Simulation summary

At the DFT (r2SCAN) level, Nb8Ru (space group I4/mmm) (remark: metallic, and in good metals electrons carry most of the heat) shows a bulk over shear modulus of 4.00, a longitudinal sound speed of 5.35 km/s, a transverse sound speed of 2.32 km/s, a mean sound speed of 2.62 km/s, a Debye temperature of 301 K and a minimum lattice thermal conductivity of 0.83 W/(m K).
At the r²SCAN with HSE06 band edges level, Li on Sr's site in SrZn2O3 (space group Immm) (in the growth that favours it most) (remark: further charges may be stable) shows a formation energy with Fermi level at valence band top (charge +1) of 2.17 eV, a formation energy with Fermi level at valence band top (charge 0) of 1.98 eV and a formation energy with Fermi level at valence band top (charge -1) of 2.11 eV.
At the DFT (r2SCAN) level, Y2Co2In (space group Immm) (on the lattice of Y2Ir2In) shows a lowest optical phonon at the zone centre (negative if imaginary) of 110.1 cm⁻¹.
At the DFT (r2SCAN) level, a Br interstitial defect (Br_i) in a-Zr18.18Al18.18O63.64 (at.%) (site-averaged) (remark: the same calculation in HSE06 failed its lab check; a learned potential made the glass) shows a transition level above valence band (+1/0) of 1.32 eV, a transition level above valence band (0/-1) of 0.87 eV and a transition level above valence band (+1/-1) of 1.10 eV.
According to DFT (r2SCAN), Ga4Pd2Y3 (space group C2/m, #12) has a states at the Fermi level of 0.28 per eV per atom.
At the DFT (r2SCAN) level, Au2K6Rb2O (space group P-31m, #162) shows a calculated band gap with spin-orbit coupling of 0.00 eV.
At the hybrid DFT (HSE06) level, TcZnF6 (space group R-3, #148) shows a calculated least direct gap of 5.09 eV.
At the DFT (r2SCAN) level, Ga2CuRh2MnTi2 (space group P-4m2, #115) shows an electron phonon coupling lambda of 0.20, a three lowest branches share of lambda of 30 %, a superconducting temperature of 0.00 K, a superconducting temperature anisotropic of 0.00 K, a Sommerfeld coefficient with phonon enhancement of 7.0 mJ/(K² mol of formula units) and a states of both spins at Fermi level of 0.31 per eV per atom.